Simulation summary

Hg3PuSe2Cl6 (space group C2/m) was studied in r2SCAN+rVV10 shifted to the HSE06 gap, where its refractive index in the long-wavelength limit equals 2.21, its electronic dielectric constant equals 4.89, its index of refraction at 589 nm equals 2.36, its birefringence in the long-wavelength limit equals 0.308, its birefringence at 589 nm equals 0.370 and its direct absorption onset at α = 1 μm⁻¹ equals 2.47 eV.
Within r2SCAN, Sc6Si2Bi (space group Immm) is found to have a density of states at the Fermi level with spin-orbit coupling of 0.67 per eV per atom.
Cs<sub>2</sub>AuCl<sub>5</sub> (space group I4mm) was studied in r2SCAN+rVV10 shifted to the HSE06 gap, where its refractive index in the long-wavelength limit equals 2.00, its electronic dielectric constant equals 4.00, its index of refraction at 589 nm equals 3.46, its birefringence in the long-wavelength limit equals 0.330, its birefringence at 589 nm equals 1.164 and its direct absorption onset at α = 1 μm⁻¹ equals 2.06 eV.
Lu<sub>2</sub>AlGaN<sub>4</sub> (space group C2/m) (keeping the Sc<sub>2</sub>AlGaN<sub>4</sub> lattice) was studied in PBEsol (remark: doubtful), where its mean clamped-ion dielectric constant equals 8.674 and its orientationally averaged refractive index in the long-wavelength limit equals 2.945.
Rb<sub>2</sub>NaNpF<sub>6</sub> (space group C2/m) was studied in r2SCAN+U, where its closest Na–F contact distance equals 2.28 angstrom, its closest Np–F contact distance equals 2.30 angstrom and its closest Rb–F contact distance equals 2.86 angstrom.
CdZnS2 (space group P-4m2) (+0.8% biaxial strain in the (110) plane) was studied in vdW-DF-cx, where its cell volume per atom equals 22.1 Å³ per atom.
CaY<sub>2</sub>Ir<sub>2</sub> (space group P4/mbm) was studied in r2SCAN, where its perceptual lightness L* equals 76, its a* equals 6, its b* value equals 1 and its CIE 1976 a,b chroma equals 6.
Li<sub>4</sub>HoEr<sub>3</sub>S<sub>8</sub> (space group R-3m) was studied in r2SCAN, where its electron band mass equals 0.49 m0.
half-Heusler YPdBi (T = 600 K) was studied in r2SCAN, where its κ<sub>L</sub> equals 2.9 W/m·K, its isotopically pure κ<sub>ph</sub> equals 2.9 W/m·K, its phonon thermal conductivity κ<sub>ph</sub> in grains of size 100 nm equals 2.0 W/m·K, its lattice component of thermal diffusivity equals 1.7 mm²/s, its C<sub>V</sub>/V equals 1.65 MJ/(m³ K) and its C<sub>v</sub>-weighted anharmonic phonon linewidth as % of frequency equals 1.9.
Within r2SCAN, CsBrF<sub>4</sub> (space group Immm) is found to have a bulk-to-shear modulus ratio of 3.98, a longitudinal elastic wave velocity (v<sub>l</sub>) of 2.52 km s⁻¹, a shear wave velocity of 1.09 km s⁻¹, a mean acoustic wave velocity of 1.23 km s⁻¹, a Debye temperature of 136 K and a minimum lattice thermal conductivity of 0.36 W/m·K.
Within r2SCAN, tau7-Fe<sub>2</sub>Al<sub>3</sub>Si<sub>3</sub> is found to have a ΔE<sub>f</sub> of -0.21 eV atom⁻¹.
Holes in brannerite-type MgV2O6 (space group C2/m) was studied in HSE06 + spin-orbit coupling, where its thermopower at 300 K for a doping level of 1e+18 cm⁻³ equals 714 μV/K, its thermopower at 300 K for a doping level of 1e+19 cm⁻³ equals 515 μV/K, its thermopower at 300 K for a doping level of 1e+20 cm⁻³ equals 318 μV/K and its thermopower at 300 K for a doping level of 1e+21 cm⁻³ equals 131 μV/K.
Within r2SCAN, a Pt<sub>5</sub>AlP(100) slab (space group P4/mmm) (terminated by half a plane of Pt<sub>2</sub>Al, with Pt<sub>3</sub>P beneath) is found to have a Δz of surface Pt (positive away from the slab center) of -0.12 angstrom and a Δz of surface Al (positive away from the slab center) of -0.19 angstrom.
Within r2SCAN, Zr<sub>2</sub>Co (space group Pnma) is found to have an average atomic basin volume of zirconium from Bader analysis of 16.4 Å^3 and an average atomic basin volume of cobalt from Bader analysis of 22.9 Å^3.
Within r2SCAN, La<sub>3</sub>ZrP<sub>5</sub> (space group P6<sub>3</sub>/mcm) is found to have a V<sub>zz</sub> at the La nucleus of 8.03 ×10²¹ V/m², an EFG asymmetry (La) of 0.57, a La NQCC (absolute value) of 40.0 MHz, a highest pure quadrupole resonance frequency of lanthanum of 8.28 MHz, a V<sub>zz</sub> at the Zr nucleus of -4.00 ×10²¹ V/m² and an EFG asymmetry (Zr) of 0.00.
magnesium ruthenium platinum germanide (Mg4RuPtGe2) (space group P-6m2) was studied in r2SCAN, where its average net Bader charge per Mg atom equals 1.53 e, its average net Bader charge per Ru atom equals -2.64 e, its average net Bader charge per Pt atom equals -2.59 e and its average net Bader charge per Ge atom equals -0.45 e.
Within r2SCAN, a neutral O monovacancy in Ba<sub>2</sub>Nb<sub>15</sub>O<sub>32</sub> (space group R-3) (O-rich regime) is found to have an E<sub>form</sub> of 5.07 eV.
Ta2VSi2Ge (space group Cmmm) was studied in PBEsol, where its cell volume per atom equals 14.9 Å³ per atom.
Within r2SCAN, Mg<sub>4</sub>Ir<sub>2</sub>SnGe (space group P-6m2) is found to have a n(Ge 4s) per atom summed over filled states of 1.6, a normalized first moment of the occupied Ge 4s projected density of states about E<sub>F</sub> of -9.00 eV, a n(Ge 4p) per atom summed over filled states of 3.4 and a normalized first moment of the occupied Ge 4p projected density of states about E<sub>F</sub> of -3.40 eV.
Within r2SCAN, LaPt3P (space group I4mm) is found to have a V<sub>zz</sub> at the La nucleus of -0.56 ×10²¹ V/m², an EFG asymmetry (La) of 0.00, a La NQCC (absolute value) of 2.77 MHz, a highest pure quadrupole resonance frequency of lanthanum of 0.594 MHz, a V<sub>zz</sub> at the P nucleus of -0.85 ×10²¹ V/m² and an EFG asymmetry (P) of 0.00.
Within r2SCAN+rVV10, SrBiSe<sub>3</sub> (space group C2/m) is found to have an n-type DOS effective mass of 1.7 m0, a N<sub>c</sub> at 300 K of 5.4e+19 cm^-3, a spacing of the two lowest CBs of 0.25 eV, an effective hole mass of 0.36 m0, a DOS effective mass m*<sub>DOS</sub> (holes) of 1.5 m0 and a N<sub>v</sub> at 300 K of 4.6e+19 cm^-3.
CdZnMnTe<sub>3</sub> (space group Imm2) was studied in r2SCAN+rVV10, where its average atomic basin volume of cadmium from Bader analysis equals 24.0 Å^3, its average atomic basin volume of zinc from Bader analysis equals 17.2 Å^3, its average atomic basin volume of manganese from Bader analysis equals 17.2 Å^3 and its average atomic basin volume of tellurium from Bader analysis equals 42.7 Å^3.
Within HSE06, Co<sub>2</sub>PtPd (space group P4/mmm) (ε = +1% along [001], all other strain components zero) is found to have a density of electronic states g(E) within roughly 0.2 eV on either side of the Fermi level of 0.457 states/eV per atom, a spin polarization ratio near the Fermi energy of -53.58 % and a highest spin magnetic moment among all atomic sites of 2.381 μ_B.
SrAl2GeO6 (space group C2/c) (at 600 K) was studied in r2SCAN, where its ω at 50% κ<sub>ph</sub> accumulation (100 nm grains) equals 105 cm⁻¹ and its ω at 90% κ<sub>ph</sub> accumulation (100 nm grains) equals 507 cm⁻¹.
Within r2SCAN, Na<sub>3</sub>NpTi<sub>2</sub>S<sub>6</sub> (space group C2/m) is found to have a site-projected magnetic moment of Np of 3.39 μ_B and a site-projected magnetic moment of Ti of 0.91 μ_B.
GdAt<sub>2</sub>Br (space group C2/m) was studied in r2SCAN+rVV10, where its net magnetization equals 0.00 μ_B/atom.
Sc<sub>3</sub>MgRu<sub>2</sub> (space group P4/mmm) was studied in PBEsol, where its bulk modulus K equals 86 GPa.
Within r2SCAN, AgTaO3 (space group Pnma) is found to have a ΔE<sub>f</sub> of -2.23 eV atom⁻¹.
TlBa<sub>2</sub>Cd<sub>2</sub>V<sub>3</sub>O<sub>12</sub> (space group I4<sub>1</sub>/acd) was studied in r2SCAN, where its crystallographic density D<sub>x</sub> equals 5.70 g/cm^3, its E<sub>compound</sub> − E<sub>competing</sub> phases equals 9 meV/atom and its E<sub>coh</sub> per atom equals 5.29 eV atom⁻¹.
Within r2SCAN, a CsCl-type DyMg(111) slab (Dy-terminated, with Mg beneath) is found to have an electron work function of 2.73 eV.
Within r2SCAN, LaNiPdSi<sub>2</sub> (space group I-4m2) is found to have a n(La 5d) per atom summed over filled states of 2.3, a normalized first moment of the occupied La 5d projected density of states about E<sub>F</sub> of -2.67 eV, a n(La 4f) per atom summed over filled states of 0.2, a normalized first moment of the occupied La 4f projected density of states about E<sub>F</sub> of -2.21 eV, a n(Ni 3d) per atom summed over filled states of 8.9 and a normalized first moment of the occupied Ni 3d projected density of states about E<sub>F</sub> of -1.83 eV.
Within r2SCAN+rVV10, KSrP (space group Pnma) is found to have an electron effective mass along the a axis of 0.23 m0, a conduction-band effective mass along b of 0.30 m0 and an electron effective mass m<sub>e</sub>* along the c direction of 0.32 m0.